Simulation summary

| Crystal | Space group | Theory | Result |
|---|---|---|---|
| Th11Os14Ta4B2O20 | P4/mmm | r2SCAN | volume of the unit cell (Z = 1) 755.3 Å³ |
| La₂ZnTi₃O₁₀ | No. 119 | HSE06 | volume of the unit cell 392.6 Å³; number of formula units Z 2 |
| Cs2Li2SiO4 | P-1 | r2SCAN | volume of the unit cell (18 atoms) 287.3 Å³; volume per atom 15.96 Å³ |
| Pt₄Cu | No. 87 | EAM (force field) | volume of the unit cell 141.5 Å³; number of atoms in the cell 10 |